Computed values

r2SCAN gives tetragonal Sn₂Ni₉S₂ (I4̄m2) an energy above the convex hull of 8 meV atom⁻¹, a cohesive energy of 4.42 eV atom⁻¹, a D(E_F) of 0.53 per eV per atom, a band-structure Sommerfeld coefficient γ_band of 16.4 mJ/(mol K²), a theoretical density of 8.21 g/cc and a formation energy per atom including spin-orbit coupling of -0.240 eV atom⁻¹. When Sn2Ni9S2 (tetragonal, I4/mmm) is measured, the density is 7.992 g/cm³ (173 K, X-ray density).
r2SCAN gives tetragonal MgGd (P4/mmm) an energy above the convex hull of 0.0 meV atom⁻¹, a cohesive energy of 2.96 eV atom⁻¹, a D(E_F) of 0.72 per eV per atom, a band-structure Sommerfeld coefficient γ_band of 3.40 mJ/(mol K²) and a theoretical density of 5.33 g/cc. Experimentally, MgGd (CsCl type, Pm-3m) has a density of 5.442 g/cm³ (powder, 302 K, X-ray diffraction).
r2SCAN+rVV10 gives GeS (Amm2) an energy above the convex hull of 115 meV atom⁻¹, a cohesive energy of 3.75 eV atom⁻¹, a D(E_F) of 0.05 per eV per atom, a band-structure Sommerfeld coefficient γ_band of 0.24 mJ/(mol K²) and a theoretical density of 4.07 g/cc. When GeS (Pnma) is measured, the cohesive energy is 715 kJ/mol (heats of formation). When GeS (amorphous) is measured, the density is 3.31 g/cm³.
r2SCAN gives NbCuGe (P4/nmm) an energy above the convex hull of 0.0 meV atom⁻¹, a cohesive energy of 5.08 eV atom⁻¹, a D(E_F) of 0.18 per eV per atom, a band-structure Sommerfeld coefficient γ_band of 1.26 mJ/(mol K²) and a theoretical density of 8.61 g/cc.